{"compound": "rhombohedral zinc tin nitride (ZnSnN2)", "space_group": "R3m, #160", "method": "GGA-PBE", "cell volume (hexagonal axes, 12 atoms) [Å³]": 168.9}
{"compound": "trigonal Al5GaN4P2", "space_group": "P31m, #157", "method": "GGA-PBEsol", "cell volume (12 atoms) [Å³]": 161.2, "volume per atom [Å³]": 13.43}
{"compound": "Mo3Mg", "space_group": "Pm-3n", "method": "HSE06 hybrid DFT", "cell volume (8 atoms) [Å³]": 124.3}
{"compound": "Hf3In2P2", "space_group": "R-3m", "method": "r2SCAN meta-GGA", "cell volume (hexagonal axes, Z = 3) [Å³]": 440.6}
{"compound": "orthorhombic B3BeGaO7", "space_group": "Pnna, #52", "method": "HSE06 hybrid DFT", "cell volume (Z = 4) [Å³]": 362.4, "volume per atom [Å³]": 7.550}
{"compound": "rhombohedral Co2Ga4IrNi", "space_group": "R-3m, #166", "method": "MACE-MPA-0 (machine-learned potential)", "cell volume (hexagonal axes) [Å³]": 306.7, "number of atoms in the cell": 24, "volume per atom [Å³]": 12.78}
{"compound": "orthorhombic AgNS2", "space_group": "Imm2, #44", "method": "PBE+D3(BJ)", "cell volume [Å³]": 140.1, "number of formula units Z": 2}
{"compound": "alpha-sodium cobalt oxide", "method": "GGA-PBEsol", "cell volume (hexagonal axes, 12 atoms) [Å³]": 111.3}